crystal & space group & functional & remark & result \\
\hline
La3ZnIn2 & P4/mmm & DFT (LDA) & - & unit cell volume (Z = 1) 165.0 Å³ \\
AuNiIrBa & No. 160 & DFT (r2SCAN) & - & volume of the unit cell (hexagonal axes) 276.5 Å³; number of atoms in the cell 12 \\
rutile-type tungsten(IV) oxide & - & DFT (PBE) & - & cell volume (6 atoms) 67.41 Å³ \\
GaB2N2Sb & P3m1 & DFT (PBEsol) & - & unit cell volume (Z = 1) 69.91 Å³ \\
Zn4SiGe3N8 & P1 & DFT (r2SCAN) & - & volume of the unit cell 186.4 Å³; number of atoms in the cell 16 \\
W$_3$Ta$_2$Nb & No. 10 & MACE-MPA-0 (machine-learned potential) & - & unit cell volume 102.0 Å³; number of formula units Z 1 \\
9R-ZnS & R3m & MACE-MPA-0 (machine-learned potential) & - & cell volume V (hexagonal axes, Z = 9) 364.4 Å³; volume per atom 20.25 Å³ \\
V$_3$Zr$_3$C & No. 227 & DFT (r2SCAN) & - & unit-cell volume (Z = 16) 1861 Å³; volume per atom 16.62 Å³ \\
Al$_2$Y$_3$Cd & No. 123 & hybrid DFT (HSE06) & - & unit cell volume (Z = 1) 145.6 Å³ \\
ilmenite-type cadmium metagermanate & - & DFT (r2SCAN) & - & volume of the conventional unit cell (hexagonal axes) 339.6 Å³; number of formula units Z 6 \\
B33 NiZr & No. 63 & EAM (force field) & doubtful: it relaxed to a cell whose proportions differ from the given one's by over 8% & unit cell volume 126.7 Å³; number of formula units Z 4 \\
La2ThC2 & P-3m1 & r2SCAN+rVV10 & - & unit-cell volume 122.7 Å³; number of formula units Z 1 \\
NaAuGe & Imm2 & DFT (r2SCAN) & - & unit cell volume (Z = 4) 241.7 Å³ \\
FeCu$_2$GeSe$_4$ & No. 121 & DFT (r2SCAN) & - & volume of the conventional unit cell (16 atoms) 346.2 Å³ \\
Ca$_2$Ge$_2$O$_8$ & No. 146 & DFT (r2SCAN) & - & unit-cell volume (hexagonal axes, Z = 9) 1496 Å³ \\
Cd$_2$Mg$_2$Te$_3$Se & No. 5 & r2SCAN+rVV10 & - & unit cell volume 516.2 Å³; number of formula units Z 2; volume per atom 32.26 Å³ \\
HfTi2O5 & P21/c & r2SCAN+U & - & cell volume V 709.8 Å³; number of atoms in the cell 64; volume per atom 11.09 Å³ \\
Na$_2$PdCl$_6$ (disodium hexachloropalladate) & No. 148 & r2SCAN+D3(BJ) & - & unit cell volume (hexagonal axes, 27 atoms) 618.3 Å³ \\
InSbO3 & R3m & WC & - & unit cell volume (hexagonal axes) 237.3 Å³; number of atoms in the cell 15; volume per atom 15.82 Å³ \\
Sc$_4$AgLi$_3$Se$_8$ & No. 164 & DFT (PBEsol) & - & unit cell volume 323.2 Å³; number of formula units Z 1; volume per atom 20.20 Å³ \\
CoTe2 & Pa-3 & DFT (r2SCAN) & - & unit cell volume 259.2 Å³; number of formula units Z 4; volume per atom 21.60 Å³ \\
MgSrO$_4$ & No. 14 & MACE-MPA-0 (machine-learned potential) & - & unit cell volume 150.5 Å³; number of atoms in the cell 12; volume per atom 12.54 Å³ \\
BAlAsSb & No. 25 & PET-MAD-S 1.6 (machine-learned potential) & - & cell volume V (4 atoms) 82.52 Å³ \\
Sc$_5$N$_4$ & No. 12 & DFT (r2SCAN) & - & volume of the unit cell (36 atoms) 460.8 Å³ \\